Task: estimate the r²SCAN+rVV10 with HSE06 band edges result for Pnma BaSi2O5(100) on P41212 TeO2(100).
Answer: valence-band offset (film minus the substrate) -0.83 eV and conduction-band offset (film minus the substrate) 1.73 eV

Q: What does r²SCAN+rVV10 with HSE06 band edges give for SrS (100) [Fm-3m] on a PdSe₂ (001) [Pbca] substrate?
A: The valence-band offset (film minus the substrate) is -0.30 eV.

Q: What does r²SCAN+rVV10 with HSE06 band edges give for InGaP₂ (100) [P-4m2] [zincblende (110)] on a SrSnO₃ (001) [Pnma] substrate?
A: The valence-band offset (film minus the substrate) is 2.58 eV and the conduction-band offset (film minus the substrate) is 0.79 eV.

Task: estimate the r²SCAN+rVV10 with HSE06 band edges result for LaLuO₃ (100) [Pnma] on a CaSnO₃ (10-14) [R-3] substrate.
Answer: valence-band offset (film minus the substrate) 0.559 eV and conduction-band offset (film minus the substrate) 2.31 eV

Task: estimate the r²SCAN+rVV10 with HSE06 band edges result for ZnGa₂O₄ (110) [Fd-3m] on a ZnAl₂O₄ (110) [Fd-3m] substrate.
Answer: valence-band offset (film minus the substrate) -0.165 eV and conduction-band offset (film minus the substrate) -1.79 eV

Q: What does r²SCAN+rVV10 with HSE06 band edges give for AcBr₃ (11-20) [P6₃/m] on an AlP (110) [F-43m] substrate?
A: The valence-band offset (film minus the substrate) is -2.12 eV and the conduction-band offset (film minus the substrate) is 0.55 eV.

Q: What does r²SCAN+rVV10 with HSE06 band edges give for InGa₃N₄ (010) [Cm] [wurtzite (11-20)] on an InN (10-10) [P6₃mc] substrate?
A: The valence-band offset (film minus the substrate) is -0.32 eV and the conduction-band offset (film minus the substrate) is 1.18 eV.

Task: estimate the r²SCAN+rVV10 with HSE06 band edges result for CdS (111)A [F-43m] on a Sb₂Te₂Se (0001) [R-3m] substrate.
Answer: valence-band offset (film minus the substrate) -0.720 eV and conduction-band offset (film minus the substrate) 1.18 eV

Q: What does r²SCAN+rVV10 with HSE06 band edges give for SnSe (100) [Pnma] on a KPrS₂ (10-14) [R-3m] substrate (remark: 4f levels left out)?
A: The valence-band offset (film minus the substrate) is 1.50 eV and the conduction-band offset (film minus the substrate) is -0.590 eV.

Task: estimate the r²SCAN+rVV10 with HSE06 band edges result for P63mc PbI2(0001) [4H polytype] on R3m InSe(0001).
Answer: valence-band offset (film minus the substrate) -0.868 eV and conduction-band offset (film minus the substrate) 0.206 eV

Task: estimate the r²SCAN+rVV10 with HSE06 band edges result for Ba₂ZnBi₂ (011) [Ibam] on a MoO₃ (100) [Pnma] substrate.
Answer: valence-band offset (film minus the substrate) 3.66 eV and conduction-band offset (film minus the substrate) 0.49 eV

Q: What does r²SCAN+rVV10 with dielectric-dependent hybrid r²SCAN band edges give for CdTe (100) [F-43m] on an InGaSb₂ (001) [P-4m2] [zincblende (100)] substrate, lattice match 4 (remark: not checked against measurements)?
A: The valence-band offset (film minus the substrate) is -0.80 eV and the conduction-band offset (film minus the substrate) is 0.76 eV.